compound & symmetry & theory & result \\
\hline
NbVOBr5 & P1 & r2SCAN+rVV10 & conventional cell volume (8 atoms) 214.8 Å³; volume per atom 26.85 Å³ \\
rhombohedral La$_{2}$Se$_{3}$ & R$\bar{3}$m, No. 166 & PET-OMat-S+D3(BJ) (machine-learned potential) & conventional cell volume (hexagonal axes, Z = 3) 476.7 Å³ \\
LiSrVS4 & I-4 & r2SCAN+rVV10 & conventional cell volume 323.8 Å³; number of formula units Z 2; volume per atom 23.13 Å³ \\
TiVO4 & Cmmm & MACE-MPA-0 (machine-learned potential) & conventional cell volume 127.0 Å³; number of atoms in the cell 12 \\
orthorhombic Ti$_{6}$Ge$_{5}$ & Ibam, No. 72 & r2SCAN meta-GGA & conventional cell volume 698.3 Å³; number of formula units Z 4 \\
hexagonal SiC & P6$_{3}$/mmc, No. 194 & PBE+D3(BJ) & conventional cell volume 63.42 Å³; number of formula units Z 2 \\
trigonal PbZn$_{5}$SeTe$_{5}$ & P3m1, No. 156 & DFT (PBE) & conventional cell volume 371.6 Å³; number of formula units Z 1 \\
orthorhombic In$_{3}$GaN$_{2}$As$_{2}$ & Pmm2, No. 25 & r2SCAN meta-GGA & conventional cell volume (8 atoms) 160.6 Å³ \\